{"compound": "Y-Ni-Ga compound YNiGa2", "space_group": "Cmcm, no. 63", "system": "(010) facet, slab: large", "method": "RPBE", "adsorption energy of H by RPBE [eV]": -0.28, "adsorption energy of N by RPBE [eV]": -0.60, "adsorption energy of H less that of N by RPBE [eV]": 0.32}
{"compound": "C49 HfGe2", "system": "(021) facet", "method": "RPBE", "adsorption energy of H by RPBE [eV]": 0.07}
{"compound": "nickel tin germanide Ni4SnGe3", "space_group": "P2_1/m, no. 11", "method": "RPBE", "adsorption energy of H by RPBE [eV]": 0.01, "adsorption energy of OH by RPBE [eV]": -0.23, "adsorption energy of H less that of OH by RPBE [eV]": 0.24}